{"compound": "cubic Cs2S", "space_group": "Fm-3m", "system": "no spin", "measured": "Cs2S (Pnma): density 4.19 g/cm³ (direct density measurement), cohesive energy 2.74 eV per atom (heats of formation)", "method": "r2SCAN+rVV10", "density ρ [g cm⁻³]": 3.76, "E_coh [eV/atom]": 2.81}
{"compound": "cubic W3Ni", "space_group": "Pm-3m", "method": "WC", "N(E) within ~0.2 eV of EF [states/eV per atom]": 0.766, "⟨vF⟩ [10⁵ m/s]": 5.491}
{"compound": "cubic Ni2VGa", "space_group": "Fm-3m", "system": "double counting: fixed, kelvin: 600", "method": "PBEsol+DMFT at 600 K with a fixed double counting", "smaller of the magnetic-ion shares of the valence and conduction band edge states in DMFT, taken as 0 when no gap exists or a wide band sets it [%]": 0.0}
{"compound": "hexagonal ZrPtSi", "space_group": "P6_3mc", "method": "r2SCAN meta-GGA", "magnetization M [μ_B/atom]": 0.0}
{"compound": "tetragonal LiMg2Ni2Sb2", "space_group": "P-4m2", "method": "r2SCAN meta-GGA", "density ρ [g cm⁻³]": 5.95, "signed distance to the hull of all other phases (positive above) [meV per atom]": 52, "E_coh [eV/atom]": 3.21, "DOS(EF) [per eV per atom]": 0.25}
{"compound": "hexagonal BaFe2O4", "space_group": "P6_322", "measured": "BaFe2O4 (hexagonal, P63/mmc): density 4.78 g/cm³ (298 K, X-ray)", "method": "r2SCAN+rVV10", "density ρ [g cm⁻³]": 4.70, "E_coh [eV/atom]": 5.53}
{"compound": "Na2TiO3", "space_group": "P21/c", "system": "gap: G0W0, wavelength: 278, thickness: 500", "method": "r2SCAN+rVV10 with independent particles and G0W0's gap, at long wavelengths", "long-wavelength refractive index (IPA)": 1.72, "Δn(ω→0) in the IPA": 0.095}
{"compound": "LaOBr", "space_group": "P4/nmm", "method": "r2SCAN+D4", "magnetization M [μ_B/atom]": 0.0}
{"compound": "InS", "space_group": "R3m", "measured": "InS (Pnnm): formation enthalpy -138.1 kJ/mol (298.15 K)", "method": "r2SCAN meta-GGA", "E_form [eV/atom]": -0.7}
{"compound": "MgZnGe2Te4", "space_group": "P3m1", "method": "HSE06 hybrid DFT", "theoretical energy band gap [eV]": 1.6}
{"compound": "rhombohedral VCr2AlO6", "space_group": "R3", "system": "-2% biaxial strain in the (0001) plane", "method": "HSEsol", "remark": "not the ground state", "theoretical energy band gap [eV]": 3.1}
{"compound": "monoclinic Mg(IO3)2", "space_group": "P2_1", "method": "r2SCAN meta-GGA", "V/N [Å3/atom]": 15}